Computed values

Calculations on C6H8Cl2O4Pb2 (011) (space group P21/c) (Cl termination above Cl, a half-occupied layer of Pb, H, HO, H5O, C, PbH, C3O, C, CO and Cl) with r2SCAN+rVV10 yield a computed band gap at the surface of 2.51 eV.
Calculations on ScTe5 (space group Cmcm) with r2SCAN+rVV10 yield a DOS at EF of 0.26 per eV per atom.
With DFT-r2SCAN, we obtain for TiVP2 (space group P-3m1) a magnitude of the V quadrupole coupling constant of 3.83 MHz, a highest NQR transition frequency for V of 0.816 MHz, an electric field gradient Vzz at P of 0.20 ×10²¹ V/m² and a quadrupole asymmetry parameter for phosphorus of 0.84.
Calculations on HgLi4P2 (space group R-3m) with HSE06@PBE yield a computed E_gap of 1.14 eV.
Calculations on AuMgLaSi2 (space group I-4m2) with DFT-r2SCAN yield an unscreened plasma energy of the conduction electrons of 3.13 eV, a lowest plasmon energy ħω_pl of 14.42 eV, a solar absorptance αs (opaque) of 50 %, a visible transmittance T_vis at a film thickness of 10 nm of 24 %, a hyperbolic bandwidth of 0.00 eV and an avg. Im ε_inter for λ from 800 to 2500 nm of 18.
With r2SCAN+rVV10 with HSE06 band edges, we obtain for Al vacancy in AgCd2AlTe4 (space group I-42m) (in the growth that favours it most) a charge-state +3 formation energy (EF at the VB maximum) of 1.83 eV, a charge-state +2 formation energy (EF at the VB maximum) of 1.80 eV, a charge-state 0 formation energy (EF at the VB maximum) of 1.85 eV, a charge-state -1 formation energy (EF at the VB maximum) of 2.53 eV, a charge-state -2 formation energy (EF at the VB maximum) of 3.38 eV and a charge-state -3 formation energy (EF at the VB maximum) of 4.71 eV.
With DFT-r2SCAN, we obtain for Ni0.78B0.22 glass (remark: a learned potential made the glass) a harmonic specific heat at 100 K of 0.224 kJ/(kg K), a harmonic specific heat at 150 K of 0.320 kJ/(kg K), a harmonic specific heat at 200 K of 0.380 kJ/(kg K), a harmonic specific heat at 250 K of 0.417 kJ/(kg K), a harmonic specific heat at room temperature of 0.442 kJ/(kg K) and a harmonic specific heat at 400 K of 0.472 kJ/(kg K).
Calculations on La2AsSe (space group P4/mmm) with RPA@r2SCAN yield a formation energy from the elements of -1.94 eV per atom.